LiAlO2 (No. 194) | DFT (PBEsol) | conventional cell volume 78.23 Å³ | number of atoms in the cell 8
InGaS2 (P63mc) | PBE+D3(BJ) | unit cell volume 190.6 Å³ | number of formula units Z 2
Cd4Mg3ZnTe8 (No. 119) | MACE-MPA-0+D3(BJ) (machine-learned potential) | conventional cell volume 1074 Å³ | number of formula units Z 2
Cs2SnZn2Te4 (No. 12) | DFT (r2SCAN) | conventional cell volume 656.1 Å³ | number of formula units Z 2
L11 AgSbTe2 | DFT (PBE) | unit-cell volume (hexagonal axes, Z = 3) 343.3 Å³ | volume per atom 28.61 Å³
Pb5STe4 (R-3m) | DFT (PBEsol) | unit-cell volume (hexagonal axes, 30 atoms) 951.2 Å³
HoIr (No. 221) | LAK | unit cell volume (Z = 1) 40.82 Å³ | volume per atom 20.41 Å³
Ni2Hf3Ta2O13 (No. 6) | DFT (PBE) | cell volume V (Z = 1) 285.0 Å³ | volume per atom 14.25 Å³
B20 PtAl | MEAM (force field) | unit cell volume (8 atoms) 116.0 Å³
MnSe (No. 166) | DFT (r2SCAN) | cell volume (hexagonal axes) 356.4 Å³ | number of atoms in the cell 18
Sn6Te2Se3 (No. 5) | DFT (PBEsol) | volume of the unit cell (22 atoms) 608.4 Å³ | volume per atom 27.65 Å³
Sr3RuC4 (C2/m) | PET-OMat-S (machine-learned potential) | cell volume 302.8 Å³ | number of formula units Z 2 | volume per atom 18.93 Å³